{"compound": "Ir₂ZrHfSb₂", "space_group": "P-42m, no. 111", "method": "DFT-PBEsol", "unit cell volume [Å³]": 254.0, "number of formula units Z": 2}